First-principles data

monoclinic CuPtAg4 [C2/m] / PET-MAD-S 1.6 (machine-learned potential) / cell volume 192.7 Å³ / number of formula units Z 2
Mo [Im-3m] / DFT-LDA / cell volume 30.12 Å³ / number of atoms in the cell 2 / volume per atom 15.06 Å³
orthorhombic Ir3RhAl12 [Imm2] / PET-MAD-S 1.6 (machine-learned potential) / cell volume (Z = 2) 489.5 Å³
NaSbS2 [C2/m] / WC / cell volume 359.8 Å³ / number of formula units Z 4 / volume per atom 22.49 Å³
rhombohedral Mg2Co3Si [R-3m] / DFT (r2SCAN) / cell volume (hexagonal axes) 238.3 Å³ / number of atoms in the cell 18
orthorhombic Pb2C [Imma] / PET-MAD-S 1.6 (machine-learned potential) / cell volume (12 atoms) 297.0 Å³
tetragonal NaZnAs [P4/nmm] / DFT (PBEsol) / cell volume (Z = 2) 119.5 Å³ / volume per atom 19.92 Å³
hexagonal HfGa2 [P6/mmm] / DFT-LDA / cell volume (Z = 1) 49.81 Å³ / volume per atom 16.60 Å³
Pr(NH2SO3)3·2H2O [P-1] / r²SCAN+rVV10 / cell volume (56 atoms) 565.6 Å³
monoclinic La4AlSbSe2 [P2/m] / DFT (PBEsol) / cell volume (Z = 1) 239.5 Å³
Cd4MgSTe4 [R3m] / HISS / cell volume (hexagonal axes, 30 atoms) 973.4 Å³
pyrochlore Y2Ir2O7 / DFT (r2SCAN) / cell volume (88 atoms) 1050 Å³